## C8H6ClNO2 (P212121, #19)
r²SCAN+rVV10 results
mean Bader charge (C): 0.38 e
mean Bader charge (H): 0.16 e
mean Bader charge (O): -1.20 e
mean Bader charge (N): -1.38 e
mean Bader charge (Cl): -0.25 e